formula  symmetry  theory  remark  result
rhombohedral InMnH3  R3m, No. 160  PBE  another spin order may be lower  total spin moment per formula unit 1.17 μB
orthorhombic Cs4CoO2Te  Cmmm, No. 65  r²SCAN  -  total magnetic moment per formula unit 0.00 μB